Computed values

cubic cesium tin(IV) iodide (space group Fm-3m) by PBEsol → conventional cell volume 1544 Å³, number of atoms in the cell 36
hexagonal Ti2PdN (space group P63/mmc) by mBEEF → unit cell volume 100.3 Å³, number of formula units Z 2